First-principles data

Compound, Space group, Case, Method, Remark, Specific surface energy [J m⁻²]
Al6CoZn2 (0 0 1), I4/mmm, treated as non-magnetic, r2SCAN, -, 1.24
BZBP (1 0 0), Pmn21, -, r2SCAN, perhaps lowered by a distortion, 0.87
SnSbSe3, P21/m, "(10-1) surface, ending in Se over Sn", r2SCAN+rVV10, -, 0.31
CuCrZrSe4, Imma, (011) surface, r2SCAN, -, 0.56
AlSeSi (0001), R-3m, -, r2SCAN, -, 0.03
zinc-blende cobalt mononitride (1 1 1), -, -, r2SCAN, -, 1.40
Li2Sr3, P42/mnm, "(100) surface, ending in half a plane of Sr over 2 Li", r2SCAN, -, 0.43
orthorhombic molybdenum monoboride (1 3 0), -, -, r2SCAN, -, 2.77
Hg2PdPt (1 3 1), Cmcm, -, r2SCAN, -, 0.68
RuIr3Ga4, Im-3m, (110) surface, r2SCAN, -, 1.67
Al3LaO6 (1 1 0), C2/c, "top layer O, then LaAlO2", r2SCAN, -, 1.29
Si2ON2, Imm2, (010) surface, r2SCAN, -, 2.33
strontium peroxide (0 0 1), Immm, thickness t = 9.7 Å, r2SCAN, -, 0.75
AuTa5 (0 1 0), Cmmm, -, r2SCAN, -, 2.25
cubic barium chloride (3 3 1), -, "top layer Cl, then Ba", r2SCAN+rVV10, -, 0.36
B6HfSc2 (0001), P6/mmm, -, r2SCAN, -, 3.47
B4LaW (0 1 0), Cmmm, -, r2SCAN, -, 2.09
C2CoEr (1 0 0), Amm2, "top layer a half layer of Er, then CoC2", r2SCAN, -, 2.05
CrPtTi2 (0 0 1), P4/mmm, "top layer a half layer of Pt, then Ti", r2SCAN, -, 2.22
GeNNa (0001), P63mc, -, r2SCAN, may be polar, 0.93
DyPt2Ge2, I4/mmm, (105) surface, r2SCAN, -, 0.94
thallium indium diselenide (0001), P63/mmc, -, r2SCAN+rVV10, -, 0.34
CuLaRhZn (11-20), R3m, thickness t = 6.4 Å, MS-PBEl, doubtful: it includes the strain energy of another functional's geometry, 1.13
RhPt3, R-3m, "(11-20) surface, 4.1 Å film", PBEsol, -, 2.50
Li3Lu3Pb2Te8 (1 0 2), P2/m, -, r2SCAN+rVV10, -, 0.45
Fe2GaLiO8Rh2 (0 1 0), P212121, -, r2SCAN+U, -, 1.53
Al2CTi6 (1 1 1), Fm-3m, -, r2SCAN, -, 2.01
Ba2PdSi (1 0 1), P21/m, -, r2SCAN, -, 0.56
Se4V3 (0001), P63/m, thickness t = 5.0 Å, r2SCAN, -, 0.74
Ta2NbPd3, Pmma, (111) surface, r2SCAN, -, 2.36
SiSnTe3 (0001), P-31m, -, r2SCAN, -, 0.05
Al2CS (1 1 2), I-42d, -, r2SCAN, may be polar, 2.19